| Formula | Symmetry | System | Functional | Remark | Result |
|---|---|---|---|---|---|
| 3R-ScAgO$_2$ | - | $\mathrm{Zr_{Sc}}$ center | r²SCAN with HSE06 band edges | further charges may be stable | transition level above valence band (+1/-1) 3.19 eV; transition level below conduction band (+1/-1) 0.33 eV |
| cubic Ga$_7$Ag | Fm$\bar{3}$m, No. 225 | neutral $\mathrm{Ag_{Ga}}$ center (next to 2 Ag and 10 Ga), gallium-rich, 32 atoms/cell | PET-OMAD-S (machine-learned potential) | - | formation energy -0.40 eV |